An interstitial hydrogen atom (H(i)) in monoclinic AsGeSe (C2/m, #12) (under the most favorable growth conditions for the defect) was studied in r²SCAN+rVV10 with HSE06 band edges (remark: further charges may be stable), where its formation energy with Fermi level at valence band top (charge +1) equals 0.81 eV, its formation energy with Fermi level at valence band top (charge 0) equals 1.78 eV and its formation energy with Fermi level at valence band top (charge -1) equals 2.69 eV.
Cd vacancy in CdS (P63mc) (site 2b at 1/3 2/3 0.83, in the growth that favours it most) was studied in r²SCAN+rVV10 with HSE06 band edges (remark: further charges may be stable), where its formation energy with Fermi level at valence band top (charge +2) equals 1.34 eV, its formation energy with Fermi level at valence band top (charge +1) equals 2.25 eV, its formation energy with Fermi level at valence band top (charge 0) equals 2.69 eV, its formation energy with Fermi level at valence band top (charge -1) equals 3.27 eV and its formation energy with Fermi level at valence band top (charge -2) equals 4.48 eV.
N on Se's site in TeSe5 (C2) (site 4c at 0.11 0.61 0.34, in the growth that favours it most) was studied in r²SCAN+rVV10 with HSE06 band edges, where its formation energy with Fermi level at valence band top (charge +1) equals 3.75 eV, its formation energy with Fermi level at valence band top (charge 0) equals 3.59 eV and its formation energy with Fermi level at valence band top (charge -1) equals 4.04 eV.
An oxygen dopant on an antimony site (O(Sb)) in rhombohedral Au3K3Sb2 (R-3m, #166) (under the most favorable growth conditions for the defect) was studied in r²SCAN+rVV10 with HSE06 band edges, where its formation energy with Fermi level at valence band top (charge +1) equals 1.47 eV, its formation energy with Fermi level at valence band top (charge 0) equals 2.44 eV and its formation energy with Fermi level at valence band top (charge -1) equals 3.47 eV.
Within r²SCAN with HSE06 band edges, Te vacancy in MoTeO6 (R-3) (in equilibrium with the phases into which the crystal would decompose) (remark: further charges may be stable) is found to have a formation energy with Fermi level at valence band top (charge +2) of 4.16 eV, a formation energy with Fermi level at valence band top (charge +1) of 5.29 eV, a formation energy with Fermi level at valence band top (charge 0) of 5.09 eV, a formation energy with Fermi level at valence band top (charge -1) of 6.62 eV, a formation energy with Fermi level at valence band top (charge -2) of 7.82 eV and a formation energy with Fermi level at valence band top (charge -3) of 10.73 eV.
Within r²SCAN with HSE06 band edges, F on O's site in NaPO3NH3 (P63) (in equilibrium with the phases into which the crystal would decompose) is found to have a formation energy with Fermi level at valence band top (charge +1) of -2.54 eV, a formation energy with Fermi level at valence band top (charge 0) of 2.44 eV and a formation energy with Fermi level at valence band top (charge -1) of 6.71 eV.
Within r²SCAN+rVV10 with HSE06 band edges, Sn on Mg's site in Mg2SnSiAs4 (I-4) (site 2a at 0 0 0, in the growth that favours it most) is found to have a formation energy with Fermi level at valence band top (charge +2) of -1.07 eV, a formation energy with Fermi level at valence band top (charge +1) of 0.13 eV, a formation energy with Fermi level at valence band top (charge 0) of 1.48 eV, a formation energy with Fermi level at valence band top (charge -1) of 3.50 eV, a formation energy with Fermi level at valence band top (charge -2) of 5.20 eV and a formation energy with Fermi level at valence band top (charge -3) of 7.62 eV.
A sulfur antisite on the indium site (S(In)) in tetragonal silver indium sulfide (under the most favorable growth conditions for the defect) was studied in r²SCAN with HSE06 band edges, where its formation energy with Fermi level at valence band top (charge +2) equals 2.26 eV, its formation energy with Fermi level at valence band top (charge +1) equals 1.78 eV, its formation energy with Fermi level at valence band top (charge 0) equals 2.31 eV and its formation energy with Fermi level at valence band top (charge -1) equals 3.21 eV.
Within r²SCAN with HSE06 band edges, S on Ge's site in zinc-blende GeSi (F-43m) (in the growth that favours it most) (remark: further charges may be stable) is found to have a formation energy with Fermi level at valence band top (charge +2) of 1.98 eV, a formation energy with Fermi level at valence band top (charge +1) of 2.23 eV and a formation energy with Fermi level at valence band top (charge 0) of 2.96 eV.
A missing fluorine atom (V(F)) in rhombohedral barium hexafluorogermanate (R-3m, #166) (under the most favorable growth conditions for the defect) was studied in r²SCAN with HSE06 band edges, where its formation energy with Fermi level at valence band top (charge +1) equals -3.71 eV, its formation energy with Fermi level at valence band top (charge 0) equals 1.66 eV and its formation energy with Fermi level at valence band top (charge -1) equals 7.35 eV.
Within r²SCAN with HSE06 band edges, a manganese dopant on an antimony site (Mn(Sb)) in double perovskite Ba2O6SbY (under the most favorable growth conditions for the defect) is found to have a formation energy with Fermi level at valence band top (charge -4) of 16.43 eV.
A tantalum antisite on the yttrium site (Ta(Y)) in orthorhombic O7TaY3 (C2221, #20) (8c position, (x, y, z) = (0.23, 0.27, 0.26), growth chemical potentials minimizing the defect's E_form) was studied in r²SCAN with HSE06 band edges (remark: further charges may be stable), where its formation energy with Fermi level at valence band top (charge +2) equals -6.37 eV, its formation energy with Fermi level at valence band top (charge +1) equals -2.34 eV, its formation energy with Fermi level at valence band top (charge 0) equals 1.37 eV, its formation energy with Fermi level at valence band top (charge -1) equals 5.80 eV, its formation energy with Fermi level at valence band top (charge -2) equals 10.14 eV and its formation energy with Fermi level at valence band top (charge -3) equals 14.42 eV.
Within r²SCAN with HSE06 band edges, a missing niobium atom (V(Nb)) in cubic GeNbRh (F-43m, #216) (under the most favorable growth conditions for the defect) is found to have a formation energy with Fermi level at valence band top (charge +3) of 2.44 eV, a formation energy with Fermi level at valence band top (charge +2) of 2.16 eV, a formation energy with Fermi level at valence band top (charge +1) of 1.97 eV, a formation energy with Fermi level at valence band top (charge 0) of 2.91 eV, a formation energy with Fermi level at valence band top (charge -1) of 3.91 eV and a formation energy with Fermi level at valence band top (charge -2) of 4.97 eV.
Within r²SCAN with HSE06 band edges, a selenium dopant on a sulfur site (Se(S)) in triclinic Bi3In4S10 (P-1, #2) (Wyckoff position 2i (0.37, 0.52, 0.9), at the chemical potential limit that most favours the defect) is found to have a formation energy with Fermi level at valence band top (charge +2) of -1.25 eV, a formation energy with Fermi level at valence band top (charge +1) of -0.34 eV and a formation energy with Fermi level at valence band top (charge 0) of -0.01 eV.
Within r²SCAN with HSE06 band edges, Li on Mg's site in MgGa2SiAs4 (I-42m) (in the growth that favours it most) (remark: further charges may be stable) is found to have a formation energy with Fermi level at valence band top (charge 0) of 0.99 eV and a formation energy with Fermi level at valence band top (charge -1) of 1.13 eV.
Within r²SCAN with HSE06 band edges, a missing boron atom (V(B)) in hexagonal BABF (P-62c, #190) (under the most favorable growth conditions for the defect) is found to have a formation energy with Fermi level at valence band top (charge -3) of 16.64 eV.
Within r²SCAN with HSE06 band edges, an antimony dopant on a germanium site (Sb(Ge)) in tetragonal Ca4GeP4 (P42/nmc, #137) (under the most favorable growth conditions for the defect) (remark: further charges may be stable) is found to have a formation energy with Fermi level at valence band top (charge +1) of 1.22 eV.
F on O's site in delta′-SrSiO3 (P21/c) (site 4e at 0.4 0.63 0.55, in the growth that favours it most) was studied in r²SCAN with HSE06 band edges, where its formation energy with Fermi level at valence band top (charge +1) equals -3.11 eV and its formation energy with Fermi level at valence band top (charge -1) equals 7.14 eV.
Interstitial H in MgZnSe2 (R3m) (in the growth that favours it most) was studied in r²SCAN+rVV10 with HSE06 band edges, where its formation energy with Fermi level at valence band top (charge +1) equals 0.40 eV and its formation energy with Fermi level at valence band top (charge -1) equals 3.72 eV.
A nitrogen dopant on an oxygen site (N(O)) in rhombohedral lanthanum gallate (under the most favorable growth conditions for the defect) was studied in r²SCAN with HSE06 band edges, where its formation energy with Fermi level at valence band top (charge +3) equals -1.41 eV, its formation energy with Fermi level at valence band top (charge 0) equals 2.76 eV and its formation energy with Fermi level at valence band top (charge -1) equals 4.71 eV.
La vacancy in La3Cu3Bi4 (I-43d) (in the growth that favours it most) was studied in r²SCAN+rVV10 with HSE06 band edges, where its formation energy with Fermi level at valence band top (charge 0) equals 2.54 eV, its formation energy with Fermi level at valence band top (charge -1) equals 2.60 eV, its formation energy with Fermi level at valence band top (charge -2) equals 2.77 eV and its formation energy with Fermi level at valence band top (charge -3) equals 3.00 eV.
Within r²SCAN with HSE06 band edges, an oxygen dopant on an arsenic site (O(As)) in monoclinic AsBe2P3Si2 (C2, #5) (under the most favorable growth conditions for the defect) is found to have a formation energy with Fermi level at valence band top (charge +1) of 2.14 eV, a formation energy with Fermi level at valence band top (charge 0) of 3.48 eV and a formation energy with Fermi level at valence band top (charge -1) of 4.93 eV.
A tin antisite on the beryllium site (Sn(Be)) in chalcopyrite As2BeSn (I-42d, #122) (under the most favorable growth conditions for the defect) was studied in r²SCAN with HSE06 band edges (remark: further charges may be stable), where its formation energy with Fermi level at valence band top (charge +2) equals -0.12 eV, its formation energy with Fermi level at valence band top (charge +1) equals 1.12 eV and its formation energy with Fermi level at valence band top (charge 0) equals 2.43 eV.
Cl on O's site in ZnAs2O4 (P21/c) (site 4e at 0.01 0.23 0.81, in the growth that favours it most) was studied in r²SCAN+rVV10 with HSE06 band edges, where its formation energy with Fermi level at valence band top (charge +1) equals -1.13 eV, its formation energy with Fermi level at valence band top (charge 0) equals 2.02 eV and its formation energy with Fermi level at valence band top (charge -1) equals 5.41 eV.
An indium antisite on the magnesium site (In(Mg)) in monoclinic AgInMg2Se4 (Cm, #8) (Wyckoff position 2a at (0.23, 0, 0.58), chemical potentials most favourable to the defect) was studied in r²SCAN+rVV10 with HSE06 band edges, where its formation energy with Fermi level at valence band top (charge +1) equals -0.56 eV and its formation energy with Fermi level at valence band top (charge 0) equals 0.58 eV.
A native oxygen interstitial (O(i)) in triclinic sodium metaphosphate (P-1, #2) (under the most favorable growth conditions for the defect) was studied in r²SCAN with HSE06 band edges, where its formation energy with Fermi level at valence band top (charge +2) equals 2.49 eV, its formation energy with Fermi level at valence band top (charge +1) equals 1.94 eV, its formation energy with Fermi level at valence band top (charge 0) equals 3.33 eV, its formation energy with Fermi level at valence band top (charge -1) equals 6.22 eV and its formation energy with Fermi level at valence band top (charge -2) equals 9.52 eV.
C on O's site in AlWO4 (C2/m) (site 4i at 0.39 0 0.22, in the growth that favours it most) was studied in r²SCAN with HSE06 band edges (remark: further charges may be stable), where its formation energy with Fermi level at valence band top (charge 0) equals 3.15 eV.
A vanadium dopant on a magnesium site in orthorhombic Cu2MgS2Se2Si (Fmm2, #42) (under the most favorable growth conditions for the defect) was studied in r²SCAN with HSE06 band edges (remark: further charges may be stable), where its formation energy with Fermi level at valence band top (charge +2) equals 1.01 eV, its formation energy with Fermi level at valence band top (charge +1) equals 0.46 eV, its formation energy with Fermi level at valence band top (charge 0) equals 1.10 eV, its formation energy with Fermi level at valence band top (charge -1) equals 3.49 eV, its formation energy with Fermi level at valence band top (charge -2) equals 6.50 eV and its formation energy with Fermi level at valence band top (charge -3) equals 8.85 eV.
A phosphorus dopant on a sulfur site (P(S)) in orthorhombic cobalt sulfarsenide (Pmn21, #31) (under the most favorable growth conditions for the defect) was studied in r²SCAN with HSE06 band edges, where its formation energy with Fermi level at valence band top (charge 0) equals 0.46 eV and its formation energy with Fermi level at valence band top (charge -1) equals 0.47 eV.
An interstitial hydrogen atom (H(i)) in vysotskite (palladium sulfide) (under the most favorable growth conditions for the defect) was studied in r²SCAN with HSE06 band edges, where its formation energy with Fermi level at valence band top (charge +1) equals 0.14 eV and its formation energy with Fermi level at valence band top (charge 0) equals 0.98 eV.
A lithium dopant on a tin site (Li(Sn)) in α-tin monoselenide (under the most favorable growth conditions for the defect) was studied in r²SCAN+rVV10 with HSE06 band edges, where its formation energy with Fermi level at valence band top (charge +1) equals 1.43 eV, its formation energy with Fermi level at valence band top (charge 0) equals 0.82 eV and its formation energy with Fermi level at valence band top (charge -1) equals 0.82 eV.
Within r²SCAN+rVV10 with HSE06 band edges, K on Ba's site in BaAg2SnSeS3 (P1) (in the growth that favours it most) is found to have a formation energy with Fermi level at valence band top (charge 0) of 0.02 eV and a formation energy with Fermi level at valence band top (charge -1) of 0.06 eV.